{"compound": "SnZnSr2S5", "space_group": "No. 36", "method": "DFT (r2SCAN)", "E_form [eV per atom]": -1.5}
{"compound": "Al4CoRh2Ru", "space_group": "No. 166", "method": "LAK", "remark": "doubtful: it includes the strain energy of another functional's geometry", "E_form [eV per atom]": -0.9}
{"compound": "Zn7Se4S2Te", "space_group": "No. 8", "method": "hybrid DFT (HSE06)", "E_form [eV per atom]": -0.8}
{"compound": "MoTiSi2", "space_group": "No. 62", "system": "ISPIN = 1", "method": "DFT (r2SCAN)", "E_form [eV per atom]": -0.5}
{"compound": "ZnNi5Se", "space_group": "No. 123", "method": "TM", "E_form [eV per atom]": -0.1}
{"compound": "CdZn2Mg2Se4Te", "space_group": "No. 8", "method": "SevenNet-l3i5+D3(BJ) (machine-learned potential)", "E_form [eV per atom]": -0.8}
{"compound": "tetragonal SnSrO3", "space_group": "No. 140", "method": "r2SCANh", "E_form [eV per atom]": -2.5}
{"compound": "CdSc2S4", "space_group": "Fd-3m", "method": "MS2", "E_form [eV per atom]": -1.7}
{"compound": "RuMg3O5", "space_group": "No. 74", "method": "DFT (r2SCAN)", "E_form [eV per atom]": -2.3}
{"compound": "NiPd2Si6", "space_group": "P-3m1", "method": "DFT (r2SCAN)", "E_form [eV per atom]": -0.2}
{"compound": "Sr8NiAg2", "space_group": "C2/m", "method": "r2SCAN+rVV10", "E_form [eV per atom]": 0.0}
{"compound": "SnSbO2I", "space_group": "No. 107", "method": "hybrid DFT (HSE06)", "E_form [eV per atom]": -1.0}
{"compound": "Zn2KRbSb2", "space_group": "No. 164", "method": "hybrid DFT (HSE06)", "E_form [eV per atom]": -0.5}
{"compound": "Sn3Mg5K2", "space_group": "No. 139", "method": "DFT (r2SCAN)", "E_form [eV per atom]": -0.3}
{"compound": "AuCu6Pt3", "space_group": "No. 11", "method": "DFT (r2SCAN)", "E_form [eV per atom]": -0.1}
{"compound": "Al7Sc", "space_group": "No. 225", "method": "DFT (r2SCAN)", "E_form [eV per atom]": -0.2}
{"compound": "CuAl7Ti8N16", "space_group": "P-1", "method": "DFT (r2SCAN)", "E_form [eV per atom]": -1.5}
{"compound": "Ag2CuC3N3Se2S", "space_group": "No. 8", "method": "r2SCAN+D4", "remark": "doubtful: it includes the strain energy of another functional's geometry", "E_form [eV per atom]": 0.3}
{"compound": "Sn5In2V3", "space_group": "No. 26", "method": "DFT (r2SCAN)", "E_form [eV per atom]": -0.1}
{"compound": "SnScCuSe3", "space_group": "No. 62", "method": "DFT (r2SCAN)", "E_form [eV per atom]": -1.0}
{"compound": "Mo3NbAl8N16H8", "space_group": "No. 194", "method": "DFT (r2SCAN)", "E_form [eV per atom]": -1.0}
{"compound": "In9Y2Ca", "space_group": "No. 123", "method": "DFT (r2SCAN)", "E_form [eV per atom]": -0.5}
{"compound": "InCaTlCl6", "space_group": "No. 163", "method": "r2SCAN+rVV10", "E_form [eV per atom]": -1.8}
{"compound": "Nb3TiN3", "space_group": "Immm", "method": "WC", "remark": "doubtful: it includes the strain energy of another functional's geometry", "E_form [eV per atom]": -1.5}